DFT results

With DFT-r2SCAN, we obtain for LuIr3B2 in P6/mmm (no spin) a shear elastic modulus of 136 GPa and a Young's modulus of elasticity of 348 GPa.
Calculations on Mn₄CuS₈ in R3̄ with DFT-r2SCAN yield a largest local moment of 4.39 Bohr magnetons, a saturation magnetic polarisation J_s of 0.44 T, an abs((N_↑ − N_↓)/(N_↑ + N_↓)) at E_F of 100 % and a lowest energy among non-FM spin configurations, referenced to FM of -38 meV per magnetic atom.
With DFT-r2SCAN, we obtain for PdMgP in Pnma a calculated density of 5.72 g/cm³, a formation energy with respect to competing phases of 61 meV/atom, a cohesive energy of 3.71 eV atom⁻¹ and a density of states at the Fermi level of 0.40 per eV per atom.
Calculations on YLuK₂O₄ in P2/m with DFT (LDA) yield a net spin moment of 0.00 μ_B/atom.
With PBE+D3(BJ), we obtain for a two-dimensional (2D) nanosheet of ordered W₀.₅Mo₀.₅Te₂ in Pm (2 layers thick) an energy of cleavage of 0.60 J/m2.
With DFT-HSE06, we obtain for K₂SnB₂O₆ in R3̄m a computed E_g of 4.35 eV.
Calculations on GaFeAg₂Te₄ in P4̄m2 with r²SCAN+rVV10 yield a calculated density of 5.98 g/cm³ and a cohesive energy of 3.18 eV atom⁻¹.
Calculations on AlO(OH) in R3m with DFT-r2SCAN yield a ΔE_f of -2.48 eV atom⁻¹. In the lab, AlO(OH) (boehmite, Cmcm) shows a formation enthalpy of -987.4 kJ/mol (298 K).